Calculated properties

GaAuSc [P6_3/mmc, No. 194] by r2SCAN meta-GGA => volume of the conventional unit cell (Z = 2) 109.2 Å³
Al2Ga4N3P3 [P3m1, No. 156] by SevenNet-l3i5 (machine-learned potential) => volume of the conventional unit cell 189.4 Å³, number of atoms in the cell 12
Ir3Ru3W2 [P-6m2, No. 187] by r2SCAN meta-GGA => volume of the conventional unit cell 113.7 Å³, number of formula units Z 1, volume per atom 14.21 Å³
TaNbO5 [Cmmm] by PET-OMAD-S (machine-learned potential) => volume of the conventional unit cell 527.0 Å³, number of formula units Z 4
Al3HfC3 [P6_3/mmc, No. 194] by r2SCAN meta-GGA => volume of the conventional unit cell 161.0 Å³, number of atoms in the cell 14
carborundum (SiC) [P6_3, No. 173] by r2SCAN meta-GGA => volume of the conventional unit cell (Z = 14) 299.3 Å³
BiCaBaF [P4/nmm, No. 129] by DFT (PBEsol) => volume of the conventional unit cell (8 atoms) 235.7 Å³
Cr2NbWN4 [P3m1] by r2SCAN meta-GGA => volume of the conventional unit cell (Z = 1) 89.84 Å³
V2B3 [Cmcm, No. 63] by r2SCAN meta-GGA => volume of the conventional unit cell 164.6 Å³, number of atoms in the cell 20, volume per atom 8.230 Å³
CdHg3Se4 [P-43m] by r2SCAN meta-GGA => volume of the conventional unit cell 236.0 Å³, number of formula units Z 1
aluminium selenide (Al2Se3) [Imm2, No. 44] by DFT (PBEsol) => volume of the conventional unit cell 245.6 Å³, number of formula units Z 2
SnNbSSe3 [P3m1, No. 156] by r²SCAN+D3(BJ) => volume of the conventional unit cell (6 atoms) 140.2 Å³
Cr6AgSe8 [R-3] by SevenNet-l3i5 (machine-learned potential) => volume of the conventional unit cell (hexagonal axes) 847.2 Å³, number of atoms in the cell 45
TaAgSe3 [Cmcm, No. 63] by HSEsol => volume of the conventional unit cell (20 atoms) 413.2 Å³
LaB2O4Br [P-1, No. 2] by PBEsol+D3 => volume of the conventional unit cell (Z = 2) 216.3 Å³, volume per atom 13.52 Å³
Y2Si4CN6 [P21/c] by r2SCAN meta-GGA => volume of the conventional unit cell (Z = 4) 606.8 Å³
CdNi2Ca2 [Immm, No. 71] by r2SCAN meta-GGA => volume of the conventional unit cell 204.8 Å³, number of atoms in the cell 10, volume per atom 20.48 Å³
V4ScZr3Ge4 [I4mm, No. 107] by SOGGA => volume of the conventional unit cell (Z = 2) 392.3 Å³
ZnCu2Pt3 [Immm, No. 71] by r2SCAN meta-GGA => volume of the conventional unit cell 328.1 Å³, number of formula units Z 4
AlGaNaAsTe2 [Pmm2, No. 25] by r²SCAN+rVV10 => volume of the conventional unit cell (Z = 1) 164.6 Å³, volume per atom 27.43 Å³
fluorite calcium difluoride by PET-OMAD-S (machine-learned potential) => volume of the conventional unit cell (Z = 4) 159.1 Å³, volume per atom 13.26 Å³
Co6Fe11Th2 [R-3m, No. 166] by r2SCAN meta-GGA => volume of the conventional unit cell (hexagonal axes) 780.3 Å³, number of atoms in the cell 57
In8As7PS32 [P-4] by r²SCAN+rVV10 => volume of the conventional unit cell (48 atoms) 1207 Å³
RuMgLaSrO6 [P2_1, No. 4] by r2SCAN meta-GGA => volume of the conventional unit cell 245.2 Å³, number of atoms in the cell 20, volume per atom 12.26 Å³